compound	space group	functional	result
Au8In2Bi	No. 2	r²SCAN	NN Au–Au separation 2.74 Å; distance between the nearest gold and indium atoms 2.88 Å; distance between the nearest gold and bismuth atoms 2.97 Å
ordered Rb0.5Li0.5Br0.5Cl0.5	No. 63	r2SCAN+rVV10	distance between the nearest lithium and chlorine atoms 2.32 Å; distance between the nearest lithium and bromine atoms 2.54 Å; distance between the nearest rubidium and chlorine atoms 3.32 Å
Ruddlesden-Popper NaYTiO4	No. 57	r²SCAN	distance between the nearest titanium and oxygen atoms 1.74 Å; distance between the nearest yttrium and oxygen atoms 2.17 Å; distance between the nearest sodium and oxygen atoms 2.28 Å
C14H15BrO3	P21	r2SCAN+rVV10	distance between the nearest carbon and hydrogen atoms 1.08 Å; distance between the nearest carbon and oxygen atoms 1.21 Å; NN C–C separation 1.39 Å; distance between the nearest carbon and bromine atoms 1.98 Å